FeNiB (No. 46) by PBEsol → volume of the unit cell 103.5 Å³, number of formula units Z 4
ordered CuIn0.5Al0.5O2 (No. 164) by r²SCAN → volume of the unit cell 94.01 Å³, number of atoms in the cell 8, volume per atom 11.75 Å³
La9Gd3OCl34 (No. 6) by r²SCAN → unit cell volume (Z = 1) 1251 Å³
CsCmW2O8 (No. 15) by r²SCAN → unit cell volume (48 atoms) 684.5 Å³
La2PtGa (P4/mmm) by PBEsol → unit cell volume (4 atoms) 98.35 Å³
InGaN2 (No. 166) by GFN1-xTB (tight binding) → conventional cell volume (hexagonal axes) 151.1 Å³, number of formula units Z 3, volume per atom 12.59 Å³
PbGe2Se2S (No. 9) by r2SCAN+rVV10 → volume of the unit cell 594.2 Å³, number of formula units Z 4, volume per atom 24.76 Å³
lithium indium diselenide (No. 166) by r²SCAN → conventional cell volume (hexagonal axes) 260.5 Å³, number of atoms in the cell 12
gallium antimonide (No. 136) by LDA → unit cell volume (Z = 4) 233.6 Å³
sodium bismuth tungstate (No. 2) by HSE06 → volume of the conventional unit cell 327.1 Å³, number of formula units Z 2
Rb3NiGe2O7 (No. 15) by PBE+U → unit cell volume 987.5 Å³, number of formula units Z 4, volume per atom 18.99 Å³
Cs4BaI5 (No. 166) by r²SCAN → unit cell volume (hexagonal axes, 30 atoms) 1636 Å³
Ag2TeS3 (No. 9) by r²SCAN → volume of the unit cell 568.1 Å³, number of formula units Z 4
molybdenum oxydichloride (No. 8) by r2SCAN+U+rVV10 → unit cell volume 317.8 Å³, number of atoms in the cell 16
PtPdAuIn (No. 25) by PBE → volume of the conventional unit cell (Z = 1) 68.93 Å³
Sr2PdSiC6 (No. 160) by PBEsol → unit-cell volume (hexagonal axes) 437.7 Å³, number of atoms in the cell 30
BaWO2F4 (No. 8) by r²SCAN → conventional cell volume 239.2 Å³, number of formula units Z 2
platinum monoboride (No. 141) by r²SCAN → unit cell volume (16 atoms) 174.4 Å³
Li2MgIn (No. 225) by PBEsol+D3(BJ) → cell volume (Z = 4) 268.9 Å³
ordered Zn0.75Cd0.25Te (No. 215) by LDA → cell volume V 232.7 Å³, number of atoms in the cell 8
AgCuTh2N2S2 (No. 115) by HSE06 → unit cell volume 143.0 Å³, number of atoms in the cell 8, volume per atom 17.88 Å³
SnGe3C6 (No. 160) by LDA → unit-cell volume (hexagonal axes) 338.5 Å³, number of formula units Z 3
Zr4TaZn5 (No. 123) by r²SCAN → unit cell volume 178.1 Å³, number of atoms in the cell 10
dicalcium nitride (No. 166) by vdW-DF-cx → volume of the conventional unit cell (hexagonal axes, 9 atoms) 209.0 Å³, volume per atom 23.22 Å³
TaW7As8 (Cm) by r²SCAN → unit cell volume 530.2 Å³, number of formula units Z 2
Fe4Co3PdB4 (No. 38) by PBEsol → conventional cell volume (Z = 2) 214.6 Å³, volume per atom 8.941 Å³
FeGa4 (P4/mmm) by r²SCAN → volume of the conventional unit cell (5 atoms) 87.20 Å³
SnSi3 (Imm2) by r2SCAN+rVV10 → cell volume (16 atoms) 371.4 Å³, volume per atom 23.21 Å³
Ti3CoPt2Si3 (P3m1) by MACE-MPA-0 (machine-learned potential) → cell volume 148.2 Å³, number of formula units Z 1
Zr6FeZn (I4/mmm) by r²SCAN → unit-cell volume 327.0 Å³, number of atoms in the cell 16
SrTaO3 (No. 140) by r²SCAN → unit cell volume 261.4 Å³, number of formula units Z 4
Bi4N3F3 (C2/m) by PBE → unit cell volume 357.6 Å³, number of formula units Z 2